At the DFT-r2SCAN level, La2Ag5Zn12 in R-3m shows an energy above hull of 25 meV/atom, a cohesive energy of 2.33 eV/atom, a states at Fermi level of 0.36 per eV per atom, an unenhanced Sommerfeld coefficient of 16.1 mJ/(mol K²) and a density of 8.02 g/cm³. At the DFT-r2SCAN level, tetragonal Ag6CrSiO8 in I41/amd shows an energy above hull of 0.0 meV/atom, a cohesive energy of 4.15 eV/atom, a states at Fermi level of 0.04 per eV per atom, an unenhanced Sommerfeld coefficient of 1.4 mJ/(mol K²) and a density of 6.45 g/cm³. At the DFT-r2SCAN level, orthorhombic ZnAl2 in Pnma shows an energy above hull of 43 meV/atom, a cohesive energy of 2.84 eV/atom, a states at Fermi level of 0.34 per eV per atom, an unenhanced Sommerfeld coefficient of 2.40 mJ/(mol K²) and a density of 4.24 g/cm³. According to r2SCAN+rVV10, La3Si3Cl2 in C2/m has an energy above hull of 0.0 meV/atom, a cohesive energy of 5.26 eV/atom, a states at Fermi level of 0.29 per eV per atom, an unenhanced Sommerfeld coefficient of 5.36 mJ/(mol K²) and a density of 4.70 g/cm³. According to DFT-r2SCAN, ScZrNi in Cm has an energy above hull of 70 meV/atom, a cohesive energy of 5.08 eV/atom, a states at Fermi level of 0.78 per eV per atom, an unenhanced Sommerfeld coefficient of 5.49 mJ/(mol K²) and a density of 5.67 g/cm³. According to DFT-r2SCAN, Sc2MnRu5Si2 in P4/mbm has an energy above hull of 30 meV/atom, a cohesive energy of 5.82 eV/atom, a states at Fermi level of 0.63 per eV per atom, an unenhanced Sommerfeld coefficient of 14.9 mJ/(mol K²) and a density of 7.93 g/cm³. According to DFT-r2SCAN, C14 Nb2Co3Si has an energy above hull of 32 meV/atom, a cohesive energy of 5.64 eV/atom, a states at Fermi level of 0.97 per eV per atom, an unenhanced Sommerfeld coefficient of 13.74 mJ/(mol K²) and a density of 8.58 g/cm³. According to DFT-r2SCAN, BaLaIn in P4/nmm has an energy above hull of 39 meV/atom, a cohesive energy of 3.23 eV/atom, a states at Fermi level of 0.80 per eV per atom, an unenhanced Sommerfeld coefficient of 5.64 mJ/(mol K²) and a density of 5.28 g/cm³. According to r2SCAN+rVV10, PaCCl in C2/m has an energy above hull of 0.0 meV/atom, a cohesive energy of 6.65 eV/atom, a states at Fermi level of 0.15 per eV per atom, an unenhanced Sommerfeld coefficient of 1.08 mJ/(mol K²), a density of 7.74 g/cm³ and a formation energy with spin-orbit coupling of -1.365 eV/atom. According to DFT-r2SCAN, NaCu2Te2 in P-3m1 has an energy above hull of 10 meV/atom, a cohesive energy of 3.09 eV/atom, a states at Fermi level of 0.57 per eV per atom, an unenhanced Sommerfeld coefficient of 6.75 mJ/(mol K²), a density of 5.72 g/cm³ and a formation energy with spin-orbit coupling of -0.402 eV/atom. At the DFT-r2SCAN level, Mn2RuSe4 in C2/m shows an energy above hull of 135 meV/atom, a cohesive energy of 3.89 eV/atom, a states at Fermi level of 0.33 per eV per atom, an unenhanced Sommerfeld coefficient of 5.39 mJ/(mol K²) and a density of 6.46 g/cm³. At the r2SCAN+rVV10 level, trigonal AsTe in P-3m1 shows an energy above hull of 37 meV/atom, a cohesive energy of 2.75 eV/atom, a states at Fermi level of 0.04 per eV per atom, an unenhanced Sommerfeld coefficient of 0.20 mJ/(mol K²), a density of 6.29 g/cm³ and a formation energy with spin-orbit coupling of 0.034 eV/atom. At the DFT-r2SCAN level, hexagonal Y3IrAl3Sn2 in P-62m shows an energy above hull of 50 meV/atom, a cohesive energy of 4.95 eV/atom, a states at Fermi level of 0.24 per eV per atom, an unenhanced Sommerfeld coefficient of 5.04 mJ/(mol K²), a density of 6.57 g/cm³ and a formation energy with spin-orbit coupling of -0.861 eV/atom. At the DFT-r2SCAN level, monoclinic Ce3ThU2N6 in C2/m shows an energy above hull of 6 meV/atom, a cohesive energy of 6.45 eV/atom, a states at Fermi level of 0.64 per eV per atom, an unenhanced Sommerfeld coefficient of 18.0 mJ/(mol K²), a density of 10.48 g/cm³ and a formation energy with spin-orbit coupling of -1.679 eV/atom. According to DFT-r2SCAN, monoclinic Ca2Zn2Ga3 in C2/m has an energy above hull of 105 meV/atom, a cohesive energy of 2.62 eV/atom, a states at Fermi level of 0.41 per eV per atom, an unenhanced Sommerfeld coefficient of 6.79 mJ/(mol K²) and a density of 4.95 g/cm³. According to DFT-r2SCAN, tetragonal V5Ga3 in I4/mcm has an energy above hull of 9 meV/atom, a cohesive energy of 4.27 eV/atom, a states at Fermi level of 0.22 per eV per atom, an unenhanced Sommerfeld coefficient of 4.16 mJ/(mol K²) and a density of 6.82 g/cm³. According to DFT-r2SCAN, orthorhombic Zr2Au3Ga in Fmmm has an energy above hull of 43 meV/atom, a cohesive energy of 4.70 eV/atom, a states at Fermi level of 0.48 per eV per atom, an unenhanced Sommerfeld coefficient of 6.78 mJ/(mol K²), a density of 12.79 g/cm³ and a formation energy with spin-orbit coupling of -0.649 eV/atom. According to DFT-r2SCAN, orthorhombic Zr3Ir2CuZnAl2 in Amm2 has an energy above hull of 27 meV/atom, a cohesive energy of 5.64 eV/atom, a states at Fermi level of 0.43 per eV per atom, an unenhanced Sommerfeld coefficient of 9.00 mJ/(mol K²), a density of 9.17 g/cm³ and a formation energy with spin-orbit coupling of -0.765 eV/atom. According to DFT-r2SCAN, Ti8Ga4CN3 in P-3m1 has an energy above hull of 2 meV/atom, a cohesive energy of 5.63 eV/atom, a states at Fermi level of 0.41 per eV per atom, an unenhanced Sommerfeld coefficient of 15.5 mJ/(mol K²) and a density of 5.69 g/cm³. At the DFT-r2SCAN level, Pt2VGa in P4/mmm shows an energy above hull of 70 meV/atom, a cohesive energy of 5.34 eV/atom, a states at Fermi level of 0.34 per eV per atom, an unenhanced Sommerfeld coefficient of 3.24 mJ/(mol K²), a density of 14.51 g/cm³ and a formation energy with spin-orbit coupling of -0.599 eV/atom. According to r2SCAN+rVV10, rhombohedral Ba2PtGa in R3m has an energy above hull of 28 meV/atom, a cohesive energy of 4.08 eV/atom, a states at Fermi level of 0.80 per eV per atom, an unenhanced Sommerfeld coefficient of 7.52 mJ/(mol K²), a density of 6.00 g/cm³ and a formation energy with spin-orbit coupling of -0.663 eV/atom. According to DFT-r2SCAN, rhombohedral PdHf3S6 in R-3 has an energy above hull of 57 meV/atom, a cohesive energy of 5.66 eV/atom, a states at Fermi level of 0.09 per eV per atom, an unenhanced Sommerfeld coefficient of 2.2 mJ/(mol K²), a density of 6.73 g/cm³ and a formation energy with spin-orbit coupling of -1.568 eV/atom. According to DFT-r2SCAN, orthorhombic Mg3ScS4 in Cmmm has an energy above hull of 84 meV/atom, a cohesive energy of 4.33 eV/atom, a states at Fermi level of 0.21 per eV per atom, an unenhanced Sommerfeld coefficient of 4.00 mJ/(mol K²) and a density of 2.87 g/cm³. At the DFT-r2SCAN level, orthorhombic Hf6In5Sb in Cmmm shows an energy above hull of 84 meV/atom, a cohesive energy of 4.64 eV/atom, a states at Fermi level of 0.51 per eV per atom, an unenhanced Sommerfeld coefficient of 14.5 mJ/(mol K²), a density of 11.4 g/cm³ and a formation energy with spin-orbit coupling of -0.249 eV/atom. According to DFT-r2SCAN, Zr2RhGe in Pmc21 has an energy above hull of 45 meV/atom, a cohesive energy of 6.04 eV/atom, a states at Fermi level of 0.81 per eV per atom, an unenhanced Sommerfeld coefficient of 7.68 mJ/(mol K²) and a density of 7.92 g/cm³. According to DFT-r2SCAN, tetragonal Ti5Ir4Ga in P4/mmm has an energy above hull of 99 meV/atom, a cohesive energy of 6.25 eV/atom, a states at Fermi level of 0.97 per eV per atom, an unenhanced Sommerfeld coefficient of 22.9 mJ/(mol K²), a density of 11.89 g/cm³ and a formation energy with spin-orbit coupling of -0.773 eV/atom. At the DFT-r2SCAN level, cubic NbCoRuIn in F-43m shows an energy above hull of 49 meV/atom, a cohesive energy of 5.17 eV/atom, a states at Fermi level of 0.42 per eV per atom, an unenhanced Sommerfeld coefficient of 3.96 mJ/(mol K²) and a density of 9.90 g/cm³. At the DFT-r2SCAN level, monoclinic Ni8Pt3Ga in Cm shows an energy above hull of 67 meV/atom, a cohesive energy of 4.88 eV/atom, a states at Fermi level of 0.82 per eV per atom, an unenhanced Sommerfeld coefficient of 23.3 mJ/(mol K²), a density of 12.8 g/cm³ and a formation energy with spin-orbit coupling of -0.119 eV/atom. According to DFT-r2SCAN, trigonal Ra3Bi2MgO9 in P-3m1 has an energy above hull of 0.0 meV/atom, a cohesive energy of 4.52 eV/atom, a states at Fermi level of 0.04 per eV per atom, an unenhanced Sommerfeld coefficient of 1.3 mJ/(mol K²), a density of 9.09 g/cm³ and a formation energy with spin-orbit coupling of -2.045 eV/atom. At the DFT-r2SCAN level, monoclinic NiRu3As8 in P2/m shows an energy above hull of 28 meV/atom, a cohesive energy of 4.26 eV/atom, a states at Fermi level of 0.38 per eV per atom, an unenhanced Sommerfeld coefficient of 10.7 mJ/(mol K²) and a density of 7.97 g/cm³. According to DFT-r2SCAN, ZrCu2Zn10 in Fmmm has an energy above hull of 3 meV/atom, a cohesive energy of 2.35 eV/atom, a states at Fermi level of 0.24 per eV per atom, an unenhanced Sommerfeld coefficient of 7.4 mJ/(mol K²) and a density of 7.89 g/cm³. According to DFT-r2SCAN, hexagonal Ti6GaAl in P-6m2 has an energy above hull of 0.0 meV/atom, a cohesive energy of 4.64 eV/atom, a states at Fermi level of 0.38 per eV per atom, an unenhanced Sommerfeld coefficient of 7.20 mJ/(mol K²) and a density of 4.86 g/cm³.